Calculated properties

At the HSE06 level, kesterite-type copper zinc tin selenide shows a calculated energy gap of 0.9 eV. In experiments on Cu2ZnSnSe4 (I-4), the band gap is 1.0 eV (tetragonal). According to HSEsol, a (110)-oriented slab of Ge2N2O (about 9 Å thick, with Sb for the outermost N) has an ionisation energy of 5.3 eV. According to HSE06, zinc-blende BP (space group F-43m) has a calculated energy gap of 2.2 eV. Measurements on BP (F-43m) find a band gap of 2.0 eV (298 K). According to PBEsol, rhombohedral Pb2HfTiO6 (space group R3m, No. 160) has a hole effective mass mh* harmonically averaged over directions of 0.594 m₀, a modulus of rigidity (Hill average) of 44.04 GPa, an E_Hill of 119.9 GPa, a relative total energy (Imm2 phase taken as zero) of -0.22 meV per atom and a Poisson's ratio (Voigt–Reuss–Hill average) of 0.361. According to AFQMC on cohesion (against r2SCAN), tetragonal Cs2MgH4 (space group I4/mmm, No. 139) has a cohesive energy correction ΔE_coh from AFQMC of 0.03 eV per atom. According to r2SCAN+D4, monoclinic P3N5H4Br6 (space group Cm, No. 8) has an average volume per atom of 20 Å^3/atom. According to r2SCAN+U, monoclinic Tl2NiMnO6 (space group P2_1/c, No. 14) has a maximum local magnetic moment of 2.77 μ_B, a saturation magnetisation μ_0M_s of 0.53 T and a ferromagnetic stabilization energy relative to the lowest competing magnetic order of 14 meV per magnetic atom. At the PET-OMAD-S (machine-learned potential) level, rhombohedral MgZnSSe (space group R3m, No. 160) shows a formation enthalpy of -1.0 eV per atom.